First-principles data

formula, space group, case, theory, remark, result
rock salt DyAs, -, -, DFT-HSE06, -, undoped electrical conductivity over relaxation time at room temperature 78 ×10¹⁸ per Ω m s; undoped electrical conductivity over relaxation time at 600 K 80 ×10¹⁸ per Ω m s; undoped electrical conductivity over relaxation time at 900 K 82 ×10¹⁸ per Ω m s
CrAuSe₄, "P2/m, no. 10", -, DFT-PBEsol, -, magnetic moment 0.00 μ_B/atom
PbNb₃S₆, "P6₃/mcm, no. 193", -, HSE06 with spin–orbit coupling, -, "intrinsic Saa(300 K) 12 uV/K; intrinsic Saa(600 K) 23 uV/K; intrinsic Saa(900 K) 34 uV/K; thermopower S (undoped, c direction, 300 K) 14 uV/K; thermopower S (undoped, c direction, 600 K) 28 uV/K; thermopower S (undoped, c direction, 900 K) 46 uV/K"
SbI3Br2Cl6, P-1, -, r2SCAN+rVV10, -, Vzz at the Sb nucleus 7.62 ×10²¹ V/m²; ηQ(Sb) 0.85; Sb quadrupolar coupling magnitude 100 MHz; max. NQR freq. (Sb) 27.1 MHz; Vzz at the Br nucleus 85.9 ×10²¹ V/m²; ηQ(Br) 0.06
CuAu-ordered In₀.₅Ga₀.₅Sb, "P4̄m2, no. 115", -, r2SCAN+rVV10, -, calculated density 5.63 g/cm³; E_compound − E_competing phases 18 meV/atom; cohesion energy 2.99 eV/atom
LaPd₃Zn₉, "C2/m, no. 12", -, DFT-r2SCAN, -, reflectance at 450 nm 57 %; reflectance at 550 nm 63 %; reflectance at 633 nm 67 %; reflectance at 650 nm 68 %
delafossite AgAlO₂, "R3̄m, no. 166", "Sr at the Ag position (Sr_{Ag}), μi fixed by the host's decomposition phases", r2SCAN with HSE06 band edges, further charges may be stable, formation energy with the Fermi level at midgap 3.58 eV
Sc3MoN4, P2/c, -, DFT-r2SCAN, -, mean Bader charge on scandium atoms 1.85 e; mean Bader charge on molybdenum atoms 1.62 e; mean Bader charge on nitrogen atoms -1.79 e
RbMo₃Se₃, "P6₃/m, no. 176", positive charge carriers (holes), HSE06 with spin–orbit coupling, -, 600 K Seebeck coefficient when doped to 1e+18 carriers per cubic centimeter -2 uV/K; 600 K Seebeck coefficient when doped to 1e+19 carriers per cubic centimeter -1 uV/K; 600 K Seebeck coefficient when doped to 1e+20 carriers per cubic centimeter 2 uV/K
Cs₃As₂Cl₉, "P3̄m1, no. 164", -, r2SCAN+rVV10, -, shear modulus G 10.5 GPa; elastic modulus (E) 26.3 GPa; Poisson ratio 0.25; calculated density 3.49 g/cm³; bulk modulus B 17.2 GPa; elastic anisotropy (universal index) 0.16
Na2AgCeBr8, P-1, -, r2SCAN+rVV10 shifted to the HSE06 gap, -, static refractive index n(0) 2.14; optical dielectric constant 4.58; 589 nm refractive index 2.53; optical anisotropy Δn in the long-wavelength limit 0.284; birefringence Δn at 589 nm 0.993; direct absorption edge (α = 1 μm⁻¹) 1.25 eV
Ta₃TiN₂, "P3m1, no. 156", -, DFT-PBEsol, -, min. optical phonon freq. at Γ (imag. as negative) 72.47 1/cm; ρph(300 K) in the ab plane 22.76 μΩ·cm; c-axis ρe-ph at room temperature 14.79 μΩ·cm; λep 0.483; electron MFP at room temperature 6.120 nm
Mg₂Ir₃In, "Cmmm, no. 65", -, DFT-r2SCAN, -, Vzz at the Mg nucleus -0.21 ×10²¹ V/m²; ηQ(Mg) 0.83; Mg quadrupolar coupling magnitude 1.01 MHz; max. NQR freq. (Mg) 0.273 MHz; Vzz at the In nucleus -3.35 ×10²¹ V/m²; ηQ(In) 0.80
BaPd₂Ga, "R3̄m, no. 166", -, DFT-PBEsol, without LO-TO splitting, highest-frequency Γ mode without LO–TO splitting 202 1/cm
RbInAs, "C2/m, no. 12", "Ge at the In position (Ge_{In}), 1 out of 12", PET-MAD-S 1.6 (machine-learned potential), -, substitutional energy 0.95 eV
LiCuZrSeS₂, "Cmcm, no. 63", -, DFT-r2SCAN, -, "m*h,a 0.21 m₀; effective hole mass along the crystallographic c axis 0.73 m₀; b-axis hole effective mass 7.2 m₀"
(0001) Mg₃YZn₃ surface, "P6₃/m, no. 176", 11.4-Å-thick slab, N12-SX, -, D(E) averaged from about 0.2 eV below to about 0.2 eV above EF 0.406 states/eV per atom
D022 NbAl₃, -, (110) plane strained biaxially by -0.8%, DFT-PBEsol, -, min. optical phonon freq. at Γ (imag. as negative) 178.3 1/cm
Pd₈Zn₂As, "Immm, no. 71", -, DFT-r2SCAN, -, As quadrupolar coupling magnitude 77.8 MHz; max. NQR freq. (As) 40.3 MHz
"Fm-3m Al(100) on P63/mmc CaIn2P2(0001), fit 3", -, -, r2SCAN+rVV10, -, minimum atom–atom distance between film and substrate 2.77 Å; interface dipole Δ -0.0196 eV
AlSe, "Pnnm, no. 58", -, DFT-r2SCAN, -, static dielectric constant ε0 8.7
AgCuIn₂Sn₂S₈, "Imm2, no. 44", -, DFT-HSE06, -, computed lowest direct bandgap 1.52 eV; computed SOC-corrected band gap 1.38 eV; computed minimum direct band gap with spin-orbit coupling 1.51 eV
Sn₅(BF₄)F₉, "P2₁/c, no. 14", "Ge at the B position (Ge_{B}), in the growth environment that most promotes this defect", r2SCAN+rVV10 with HSE06 band edges, -, formation energy with the Fermi level at midgap 0.65 eV
K₃Y₃US₈, "R3̄m, no. 166", -, r2SCAN+rVV10, -, formation energy relative to the convex hull 17 meV/atom; cohesion energy 5.20 eV/atom; calculated density 3.56 g/cm³
YNi₂Ge, "R3̄m, no. 166", -, DFT-r2SCAN, -, ħω_p 5.47 eV; rms Fermi velocity ⟨v_F²⟩^(1/2) 5.60 ×10⁵ m/s; ρ·λ 10.0 ×10⁻¹⁶ Ω m²; minimum unscreened plasma frequency 3.99 eV; maximum plasma energy ħω_p 6.07 eV; resistivity–mean free path product along the best axis 8.18 ×10⁻¹⁶ Ω m²
Co₂Ni₃Ir, "Cmmm, no. 65", -, r2SCAN with spin–orbit coupling, -, μ_orb of Co (spins ∥ b) 0.067 μB; orbital contribution to the Co magnetic moment with spins oriented along the c axis 0.088 μB
Rh₄GeAs₃, "Pm, no. 6", -, r2SCAN with the coupling to phonons, -, electronic specific heat coefficient γ calculated with r2SCAN 11.75 mJ/(mol K²)
CaCrS2, P4/nmm, -, DFT (LDA), -, D(E) averaged from about 0.2 eV below to about 0.2 eV above EF 0.571 states/eV per atom; spin polarization near the Fermi level -16.94 %; maximum site-projected spin moment 2.346 μB
Sc₂Pd₄Sn₃, "P3̄m1, no. 164", -, DFT-r2SCAN, -, shear modulus G 18.2 GPa; elastic modulus (E) 51.8 GPa; Poisson ratio 0.43; calculated density 8.73 g/cm³; bulk modulus B 117 GPa; elastic anisotropy (universal index) 26
Sc₄Rh₂PdGa, "R3̄m, no. 166", -, DFT-r2SCAN, -, Vzz at the Rh nucleus -0.33 ×10²¹ V/m²; ηQ(Rh) 0.00; Vzz at the Pd nucleus -0.35 ×10²¹ V/m²; ηQ(Pd) 0.00; Pd quadrupolar coupling magnitude 5.59 MHz; max. NQR freq. (Pd) 1.68 MHz
TiP2O6S, Fdd2, -, r2SCAN+rVV10, -, magnetic moment 0.00 μ_B/atom
TiSnF₆, "C2/c, no. 15", positive charge carriers (holes), HSE06 with spin–orbit coupling, -, 900 K Seebeck coefficient when doped to 1e+18 carriers per cubic centimeter 768 uV/K; 900 K Seebeck coefficient when doped to 1e+19 carriers per cubic centimeter 570 uV/K; 900 K Seebeck coefficient when doped to 1e+20 carriers per cubic centimeter 372 uV/K; 900 K Seebeck coefficient when doped to 1e+21 carriers per cubic centimeter 178 uV/K